[DFT-LDA] MgAl2GeN4 (I-42m): cell volume (Z = 2) = 173.5 Å³
[DFT (PBE)] A15 Zr₃Pb: cell volume (Z = 2) = 184.4 Å³
[r2SCAN meta-GGA] tetragonal LaPdAuAl₂ (P4/nmm, tetragonal): cell volume = 202.3 Å³, number of formula units Z = 2
[HSE06 hybrid DFT] Au4In (Imma): cell volume = 370.4 Å³, number of formula units Z = 4
[r2SCAN meta-GGA] orthorhombic Cs₄B₅C₂₅ (Amm2, orthorhombic): cell volume (Z = 2) = 1015 Å³, volume per atom = 14.93 Å³
[DFT (PBEsol)] KAlSe2 (I-42d): cell volume = 449.6 Å³, number of formula units Z = 4, volume per atom = 28.10 Å³
[r2SCAN meta-GGA] MgSnO3 (Pnma): cell volume (Z = 4) = 219.4 Å³, volume per atom = 10.97 Å³
[HSE06 hybrid DFT] cubic ScNbCo₄ (F-43m, cubic): cell volume (Z = 4) = 300.4 Å³, volume per atom = 12.52 Å³
[PET-MAD-S 1.6 (machine-learned potential)] Ca2TiO4 (I4/mmm): cell volume (Z = 2) = 173.7 Å³
[rigid-ion Morse (force field)] BaSnTi2O7 (Imma): cell volume (44 atoms) = 551.2 Å³
[PET-OMAD-S+D3(BJ) (machine-learned potential)] rhombohedral Sb₂Te₃ (antimony telluride) (R-3m, rhombohedral): cell volume (hexagonal axes, 15 atoms) = 444.3 Å³
[DFT (PBE)] cubic B₄PN₃ (P-43m, cubic): cell volume (Z = 1) = 59.17 Å³
[r2SCAN meta-GGA] tetragonal LaIrPtGa₂ (P4/nmm, tetragonal): cell volume = 191.9 Å³, number of atoms in the cell = 10, volume per atom = 19.19 Å³
[r2SCAN meta-GGA] hexagonal GdNi₅ (P6/mmm, hexagonal): cell volume = 80.10 Å³, number of atoms in the cell = 6
[DFT (PBEsol)] cubic Sr₂HfPbO₆ (Fm-3m, cubic): cell volume (40 atoms) = 574.4 Å³, volume per atom = 14.36 Å³
[optB88-vdW] trigonal CsLiPbF₆ (P312, trigonal): cell volume = 175.4 Å³, number of formula units Z = 1
[PET-OMat-S (machine-learned potential)] monoclinic ZnTi₂P₂Cl₂ (Cm, monoclinic): cell volume = 284.5 Å³, number of atoms in the cell = 14, volume per atom = 20.32 Å³
[PBE0] monoclinic Lu₄B₂O₉ (Cm, monoclinic): cell volume = 1059 Å³, number of formula units Z = 6
[r2SCAN meta-GGA] tetragonal Cs₅AuBr₄ (I4/mmm, tetragonal): cell volume (20 atoms) = 976.2 Å³
[DFT (PBEsol)] trigonal Au₂GeSTe₂ (P3m1, trigonal): cell volume = 129.7 Å³, number of formula units Z = 1
[PET-OMat-S (machine-learned potential)] ilmenite-type cadmium titanate: cell volume (hexagonal axes) = 368.5 Å³, number of formula units Z = 6
[RPBE] zinc-blende InSb (F-43m): cell volume = 305.8 Å³, number of atoms in the cell = 8
[DFT (PBE)] cubic Zn₄GeBr₄ (P-43m, cubic): cell volume (Z = 1) = 255.0 Å³
[r2SCAN meta-GGA] rhombohedral Li₃Y₂P₃ (R-3m, rhombohedral): cell volume (hexagonal axes) = 427.0 Å³, number of formula units Z = 3